Calculated properties

Calculations on Sc4Ru2PtSn intermetallic (R-3m) with r2SCAN yield an interband ε2 (3 eV) of 13 and an interband ε2 (5 eV) of 11.